Computed values

We ran PBEsol on rock salt ScS [No. 225] (+2.25% uniaxial strain along [110], other dimensions held) and found that its ⟨dNN⟩ is 2.573 Å, its minimum first-shell coordination distance d_min of S is 2.573 Å and its distance from sulfur to the furthest atom in its first coordination sphere is 2.602 Å.